First-principles data

compound & symmetry & functional & remark & result \\
\hline
Al₃GaSe₆ & Cm, no. 8 & SevenNet-0 (machine-learned potential) & - & unit cell volume 457.8 Å³; number of formula units Z 2; volume per atom 22.89 Å³ \\
GaPtFeMn & F4̄3m, no. 216 & MACE-MPA-0 (machine-learned potential) & - & unit cell volume (Z = 4) 220.4 Å³ \\
TaFeSrBaO₆ & F4̄3m, no. 216 & LDA+U & not the ground state & unit cell volume (Z = 4) 500.3 Å³ \\
HgIn₄Se₃ & Pmn2₁, no. 31 & PET-OMat-S (machine-learned potential) & - & unit cell volume (16 atoms) 555.9 Å³ \\
V₃P₂O₈ & P4₃32, no. 212 & DFT (r2SCAN) & - & unit cell volume (52 atoms) 534.0 Å³ \\
MnSn2 & I4/mcm & DFT (r2SCAN) & doubtful & unit cell volume (12 atoms) 258.2 Å³ \\
SnSSe & Pccm, no. 49 & PET-MAD-S 1.6+D3(BJ) (machine-learned potential) & - & unit cell volume 368.0 Å³; number of atoms in the cell 12 \\
GeSi₅ & Pmma, no. 51 & GFN1-xTB (tight binding) & - & unit cell volume 268.6 Å³; number of formula units Z 2 \\
Sn2SiGe3 & P3m1 & TPSS & - & unit cell volume 161.8 Å³; number of formula units Z 1; volume per atom 26.97 Å³ \\
Bi₂SiTe₅ & P1̄, no. 2 & r2SCAN+rVV10 & - & unit cell volume 2722 Å³; number of formula units Z 10 \\
CoRuSi4 & P4/mmm & PET-OMat-S (machine-learned potential) & - & unit cell volume (Z = 1) 84.43 Å³ \\
Ir₆FeMn₃ & I4/mmm, no. 139 & DFT (r2SCAN) & - & unit cell volume (Z = 4) 547.6 Å³ \\
Pr₃GeN & Pm3̄m, no. 221 & r2SCAN+rVV10 & - & unit cell volume (Z = 1) 122.2 Å³ \\
SnNiLa & P6̄m2, no. 187 & DFT (r2SCAN) & - & unit cell volume (Z = 1) 71.94 Å³ \\
V₃TaP₄ & P3̄m1, no. 164 & DFT (r2SCAN) & - & unit cell volume (Z = 1) 111.5 Å³; volume per atom 13.94 Å³ \\
Al₅Ir₂Ta & I4/mmm, no. 139 & DFT (r2SCAN) & - & unit cell volume (16 atoms) 237.1 Å³; volume per atom 14.82 Å³ \\
Pt₂CoFe & P4/mmm, no. 123 & r2SCAN+rVV10 & - & unit cell volume 54.00 Å³; number of atoms in the cell 4 \\
NaHSe & R3m & r2SCAN+rVV10 & - & unit cell volume (hexagonal axes, Z = 3) 169.7 Å³; volume per atom 18.85 Å³ \\
Cs2MgV3F12 & C2/m & r2SCAN+U & - & unit cell volume (36 atoms) 567.4 Å³ \\
ZnTe & - & AFQMC & - & unit cell volume 225.7 Å³; number of atoms in the cell 8 \\
Be₂CsF₅ & P321, no. 150 & DFT (PBE) & - & unit cell volume 138.1 Å³; number of formula units Z 1; volume per atom 17.26 Å³ \\
Zn₃Cd₂Mg₃Se₈ & Cmm2, no. 35 & DFT (PBEsol) & - & unit cell volume 805.2 Å³; number of formula units Z 2; volume per atom 25.16 Å³ \\
VAlSr₂O₆ & Fm3̄m, no. 225 & r2SCAN+rVV10 & - & unit cell volume (Z = 4) 434.0 Å³ \\
Mg₄Ca₃BaP₄H₄ & I4mm, no. 107 & hybrid DFT (HSE06) & - & unit cell volume 597.1 Å³; number of formula units Z 2 \\